Q: What does r²SCAN give for MgRh2PtB [P4/mmm]?
A: The magnetic moment is 0.08 μB/atom.